First-principles data

Calculations on NaNb3B8 (space group P6/mmm) with phonons alone in r2SCAN, at 300 K yield an electronic mean free path ℓ at T = 300 K calculated with r²SCAN of 13.6 nm. Calculations on LiPdH2 (space group R-3m) with DFT-r2SCAN yield a density of 5.68 g/cm^3, an energy above the convex hull of competing phases of 116 meV/atom, a cohesive energy of 2.86 eV atom⁻¹ and a total DOS at the Fermi energy of 0.14 per eV per atom. With revPBE+D3(BJ), we obtain for a sheet of MgCd2Cl6 (space group P-31m) (2 layers) a conduction band minimum below the vacuum level of 3.81 eV. With DFT-PBE, we obtain for the (010) surface plane of ordered TaAs0.5P0.5 (space group Imm2) (5.1 Å thick layer) a mean nearest-neighbour distance of 2.503 Å, a distance between the top and bottom atomic planes of the slab of 3.681 Å and a shortest interatomic distance d_min of 2.442 Å. Calculations on the (100) surface plane of ordered Ge0.5Si0.5O2 (space group Cmmm) (9.2 Å thick layer) with PBE0@PBE yield a calculated band gap of 5.41 eV. Calculations on half-Heusler TiNiSi ([001] axis strained by +2.4%, remaining dimensions unchanged) with DFT-PBEsol (remark: doubtful) yield an effective mass of electrons of 0.90 m0. With DFT-PBEsol, we obtain for ordered Ba0.25Sr0.75S (space group Pm-3m) a static εr of 13.3. Calculations on Pd3Bi2Te2 (space group P-3m1) with DFT-r2SCAN yield a volume of 23.9 Å³/atom. Calculations on Zr3ZnN (space group Cmcm) with DFT-r2SCAN yield a calculated band gap of 0.00 eV. With DFT-r2SCAN, we obtain for LaIrZnAs2 (space group P4/nmm) a density of 9.20 g/cm^3, an energy above the convex hull of competing phases of 150 meV/atom, a cohesive energy of 4.49 eV atom⁻¹ and a total DOS at the Fermi energy of 0.23 per eV per atom. With r2SCAN+U, we obtain for MnTiI5 (space group Ama2) a density of 3.79 g/cm^3 and an energy above the convex hull of competing phases of 31 meV/atom. With DFT-PBEsol, we obtain for corundum-type In2O3 (space group R-3c) an effective mass of electrons of 0.13 m0. In the lab, In2O3 (Ia-3) shows an electron mass of 0.3 m_e (density-of-states).